Crystal	Symmetry	Theory	Phonon mean free path at which the normalized cumulative κ_L reaches 0.5 (BTE with HSE06, T = 300 K) [nm]	Four-phonon scattering rate normalized to the total rate for heat-carrying phonons at room temperature (BTE at the HSE06 level) [%]	Relative increase in HSE06 κ_ph at room temperature with all elements monoisotopic [%]
tetragonal Y₂SnSe	I4₁/amd	hybrid DFT (HSE06)	35.8	14.6	3.3